First-principles data

Task: estimate the r2SCAN+rVV10 result for Fm-3m Na2Te(110) on Pm-3m LaAlO3(110).
Answer: work of separation 0.90 J/m², shortest distance across 2.22 Å and interface dipole -0.43 eV

Task: estimate the r2SCAN+rVV10 result for P42/nmc ZrO2(100) covered by F-43m CdS(110).
Answer: work of separation 0.64 J/m², shortest distance across 2.25 Å and interface dipole 1.23 eV

Task: estimate the r2SCAN+rVV10 result for R-3m Bi2Te3(0001) covered by Fm-3m PbS(111).
Answer: work of separation 0.31 J/m² and shortest distance across 3.50 Å

Q: What does r2SCAN+rVV10 give for Fd-3m Ge(100) covered by P4/nmm SrHCl(001)?
A: The work of separation is 0.326 J/m², the shortest distance across is 3.57 Å and the interface dipole is 0.532 eV.

Q: What does r2SCAN+rVV10 give for P42/mnm MoO2(100) covered by Cmcm YSi(001)?
A: The work of separation is 1.69 J/m², the shortest distance across is 1.74 Å and the contact potential is -2.82 eV.

Task: estimate the r2SCAN+rVV10 result for C2/m Hf2Te(100) on Fddd Ag2SO4(001) (remark: this method failed a lab check: work of separation).
Answer: work of separation 1.76 J/m²

Task: estimate the r2SCAN+rVV10 result for Fm-3m PbS(100) covered by C2/m Ga4GeO8(001).
Answer: work of separation 0.47 J/m², shortest distance across 2.82 Å and interface dipole 0.48 eV

Q: What does r2SCAN+rVV10 give for Fm-3m Cu(110) covered by Fm-3m HoAs(100), lattice match 4?
A: The work of separation is 1.82 J/m², the shortest distance across is 2.31 Å and the contact potential is -0.571 eV.

Task: estimate the r2SCAN+rVV10 result for P-4m2 AlInAs2(100) [zincblende (110)] covered by P6422 TaSi2(0001) (remark: this method failed a lab check: work of separation).
Answer: work of separation 1.57 J/m²

Q: What does r2SCAN+rVV10 give for P63mc ZnO(11-20) on I-42d AgGaTe2(101)?
A: The work of separation is 0.72 J/m², the shortest distance across is 1.87 Å and the interface dipole is -0.31 eV.

Q: What does r2SCAN+rVV10 give for I-4 ZnAl2Se4(100) covered by R-3m Ba3V2O8(01-15)?
A: The work of separation is 0.48 J/m², the shortest distance across is 1.77 Å and the interface dipole is -0.78 eV.

Task: estimate the r2SCAN+rVV10 result for R-3m RbHoS2(10-14) on Pbcn CaB2O4(001).
Answer: work of separation 0.54 J/m², shortest distance across 2.35 Å and interface dipole -0.11 eV

Task: estimate the r2SCAN+rVV10 result for P4mm PbTiO3(100) on Fm-3m SrO(100).
Answer: work of separation 1.21 J/m², shortest distance across 1.94 Å and interface dipole 2.68 eV

Q: What does r2SCAN+rVV10 give for Fm-3m Au(111) covered by Pm-3m HoMg(111)?
A: The work of separation is 3.91 J/m², the shortest distance across is 2.67 Å and the contact potential is -2.46 eV.

Task: estimate the r2SCAN+rVV10 result for P4/mmm TiAlN2(001) [rock salt (100)] covered by Fm-3m Pt(100).
Answer: work of separation 4.63 J/m², shortest distance across 2.41 Å and contact potential 3.27 eV

Task: estimate the r2SCAN+rVV10 result for Pm-3m Ca3SnO(110) covered by P63mc CdSe(11-20).
Answer: work of separation 1.17 J/m², shortest distance across 2.71 Å and interface dipole 2.23 eV

Q: What does r2SCAN+rVV10 give for C2/m NbSb2(20-1) covered by Fm-3m NbC(100)?
A: The work of separation is 1.16 J/m², the shortest distance across is 2.05 Å and the contact potential is -1.04 eV.

Q: What does r2SCAN+rVV10 give for R-3m HgIn(01-12) covered by Fm-3m Pt(111)?
A: The work of separation is 2.96 J/m², the shortest distance across is 2.66 Å and the contact potential is 1.80 eV.

Q: What does r2SCAN+rVV10 give for P-3m1 BaMg2Bi2(0001) covered by Fm-3m Li2O(111)?
A: The work of separation is 0.614 J/m², the shortest distance across is 2.03 Å and the interface dipole is -1.83 eV.

Task: estimate the r2SCAN+rVV10 result for Pmc21 AlGaN2(010) [wurtzite (10-10)] covered by R-3c LaAlO3(0001).
Answer: work of separation 1.58 J/m², shortest distance across 1.87 Å and interface dipole -1.41 eV

Q: What does r2SCAN+rVV10 give for R-3m NaYS2(10-14) on Fm-3m LiBr(100)?
A: The work of separation is 0.74 J/m², the shortest distance across is 2.51 Å and the interface dipole is -0.55 eV.

Task: estimate the r2SCAN+rVV10 result for bilayer CsHg5Cl11.
Answer: work of separation 0.369 J/m², shear stiffness 17.2 GPa/nm and gap between the layers' outermost nuclei 0.791 Å

Task: estimate the r2SCAN+rVV10 result for Pm-3m NiAl(110) covered by Pm-3n V3Sb(110).
Answer: work of separation 4.26 J/m², shortest distance across 2.50 Å and contact potential -1.06 eV

Q: What does r2SCAN+rVV10 give for C2/m BaBiO3(111) on R3m CsGeI3(11-20)?
A: The work of separation is 0.724 J/m², the shortest distance across is 1.81 Å and the interface dipole is -1.28 eV.

Q: What does r2SCAN+rVV10 give for R-3m GeSb2Te4(0001) covered by F-43m GaSb(111)A?
A: The work of separation is 0.45 J/m² and the shortest distance across is 2.89 Å.

Task: estimate the r2SCAN+rVV10 result for Pnma SnS(100) covered by R-3m Bi2Se3(0001).
Answer: work of separation 0.303 J/m² and shortest distance across 3.30 Å

Q: What does r2SCAN+rVV10 give for I-43d Y2C3(100) on Pnma CaZrO3(010) (remark: this method failed a lab check: work of separation)?
A: The work of separation is 1.90 J/m².

Q: What does r2SCAN+rVV10 give for R-3c GaF3(01-12) covered by I4/mcm W5Si3(101) (remark: this method failed a lab check: work of separation)?
A: The work of separation is 1.54 J/m².

Task: estimate the r2SCAN+rVV10 result for P-1 HfZrO4(001) [baddeleyite (001)] covered by C2/c BiVO4(010).
Answer: work of separation 2.28 J/m², shortest distance across 2.19 Å and interface dipole 0.170 eV

Task: estimate the r2SCAN+rVV10 result for R-3m RbHoO2(10-14) covered by P63/mmc Hf(0001) (remark: this method failed a lab check: work of separation).
Answer: work of separation 1.39 J/m²

Q: What does r2SCAN+rVV10 give for the Sb(0001)–NiSi2(111) interface?
A: The work of separation is 0.64 J/m², the work of adhesion (at most twice the metal's surface energy) is 0.60 J/m², the contact angle is 0 degrees and the spacing is 2.41 Å.

Task: estimate the r2SCAN+rVV10 result for the Al(111)–AlN(10−10) interface (remark: this method failed its lab check).
Answer: work of separation 1.91 J/m², work of adhesion (at most twice the metal's surface energy) 1.91 J/m² and contact angle 31 degrees